Calculations on D019 Co3Mo in P6_3/mmc with r2SCAN yield a cell volume (Z = 2) of 92.24 Å³.

Calculations on PtAg in P4/nmm with SOGGA yield a cell volume of 61.92 Å³ and a number of formula units Z of 2.

With HSE06, we obtain for ScInW2N6 in Pm a cell volume (10 atoms) of 140.9 Å³.

With PBE, we obtain for lanthanum tantalate in P2/c a cell volume of 168.0 Å³, a number of atoms in the cell of 12 and a volume per atom of 14.00 Å³.